Calculated properties

We ran HSE06+D3 on LiAgAl2S4 (space group I-4, No. 82) and found that its unit cell volume is 314.6 Å³, its number of formula units Z is 2 and its volume per atom is 19.66 Å³.
When Cd2Sn2As2BiSb (space group C2, No. 5) is calculated with r2SCAN+SOC, the unit cell volume is 515.9 Å³ and the number of atoms in the cell is 16.
We ran DFT (r2SCAN) on GaAl4Sb5 (space group Imm2, No. 44) and found that its unit cell volume is 586.4 Å³ and its number of formula units Z is 2.
We ran DFT (PBEsol) on Rh3Ir (space group Pm-3m, No. 221) and found that its unit cell volume is 54.51 Å³ and its number of formula units Z is 1.
We ran DFT (PBEsol) on NpAs2 (space group P4/nmm, No. 129) and found that its unit cell volume is 120.8 Å³ and its number of atoms in the cell is 6.
When InGa4PAs4 (space group Imm2, No. 44) is calculated with DFT (r2SCAN), the unit cell volume is 465.8 Å³ and the number of atoms in the cell is 20.
When MnCl2 (space group P-3m1, No. 164) is calculated with rev-vdW-DF2 (remark: not the ground state), the unit cell volume is 66.99 Å³ and the number of atoms in the cell is 3.
We ran DFT (PBE) on EuCoGe3 (space group I4mm) and found that its unit cell volume (Z = 2) is 184.9 Å³.